Calculated properties

Formula	Space group	Case	Functional	Electronic specific heat coefficient [mJ/(mol K²)]
VTi2SiC4	P3m1	-	PBEsol+DMFT	8.056
ScTiMn4	F-43m	-	PBEsol+DMFT	40.626
Y3CoAl3Si2	P-62m	+4.5% shear strain between [0001] and [1-100]	PBEsol+DMFT	7.281
Ba2WTiO6	Fm-3m	on the lattice of Sr2WTiO6	PBEsol+DMFT	8.28
HfTiSe2Te2	P3m1	+2% biaxial strain in the (0001) plane	PBEsol+DMFT	2.784
WTa2Co	R-3m	-	PBEsol+DMFT	10.292
Co3CuNi4	P4/mmm	-	PBEsol+DMFT	145.44
VGe2	Fddd	-	PBEsol+DMFT	7.527
ordered FeTe0.5Se0.5S	Pm	-	PBEsol+DMFT	0.957
Co2Pt3Ni2	I4mm	-1.2% uniaxial strain along [110]	PBEsol+DMFT	126.14
CoAg4Cu3	P3m1	-	PBEsol+DMFT	41.064
TaMoZnPt	Pmmm	-	PBEsol+DMFT	8.164